compound, symmetry, theory, result
ScAl6GaN8, "P3m1, no. 156", rSCAN, unit cell volume 175.3 Å³; number of formula units Z 1
B2NAs, R3m, PET-OMat-S (machine-learned potential), "unit cell volume (hexagonal axes, Z = 6) 237.0 Å³"
Ca4Be3(SeO4)F12, "P-4m2, no. 115", r2SCAN+rVV10, unit cell volume 295.2 Å³; number of formula units Z 1
CoPt3Si4, "Pm, no. 6", PET-OMat-S (machine-learned potential), unit cell volume 115.0 Å³; number of formula units Z 1; volume per atom 14.38 Å³
ordered Ca0.25Sr0.75, "Pm-3m, no. 221", CHGNet 0.3.0 (machine-learned potential), unit cell volume 206.2 Å³; number of atoms in the cell 4
Ni3AlBi, "P-6m2, no. 187", LDA, unit cell volume 73.25 Å³; number of atoms in the cell 5
V3As2Se3, P-1, r2SCAN+rVV10, unit cell volume 589.4 Å³; number of formula units Z 4
ZrSnS3Se, "P3m1, no. 156", PBE+D3(BJ), unit cell volume (6 atoms) 137.4 Å³
WMoS4, P-6m2, PET-OMat-S+D3(BJ) (machine-learned potential), unit cell volume 105.3 Å³; number of formula units Z 1; volume per atom 17.56 Å³
TiNb2CN2, "Amm2, no. 38", PET-OMat-S (machine-learned potential), unit cell volume (12 atoms) 130.8 Å³; volume per atom 10.90 Å³
Heusler Co2MnGa, Fm-3m, SevenNet-0 (machine-learned potential), unit cell volume (16 atoms) 187.5 Å³
Sc6CuAuIn4, "I4/mmm, no. 139", HSE12s, unit cell volume (Z = 2) 510.8 Å³
CeOsSi3, "I4mm, no. 107", optPBE-vdW, unit cell volume (Z = 2) 180.4 Å³; volume per atom 18.04 Å³
PbHgSn2Se4, "Pmmm, no. 47", PBEsol, unit cell volume (Z = 1) 207.1 Å³; volume per atom 25.89 Å³
SnSi3C2Ge2, "Pmm2, no. 25", PBEsol, unit cell volume 132.5 Å³; number of formula units Z 1
Ca2RhSbO6, "P21/c, no. 14", r²SCAN, unit cell volume (Z = 2) 234.8 Å³; volume per atom 11.74 Å³
Cs2AuH5, "I4mm, no. 107", r²SCAN, unit cell volume (16 atoms) 371.0 Å³
orthorhombic perovskite KNbO3, -, HSE06, unit cell volume 129.8 Å³; number of atoms in the cell 10; volume per atom 12.98 Å³
WFe5, "P-62m, no. 189", HSE06, unit cell volume (Z = 1) 64.19 Å³
L12 VCo3, -, LDA, unit cell volume 40.41 Å³; number of atoms in the cell 4
RaSnO3, "Pm-3m, no. 221", r²SCAN, unit cell volume (5 atoms) 73.05 Å³
PbGeO4, Cmmm, PBE, unit cell volume 145.6 Å³; number of atoms in the cell 12
Tl2Ca2RuO6, "C2/m, no. 12", r²SCAN, unit cell volume (22 atoms) 347.8 Å³
BaV2O6·H2O, "P212121, no. 19", r²SCAN, unit cell volume 651.4 Å³; number of formula units Z 4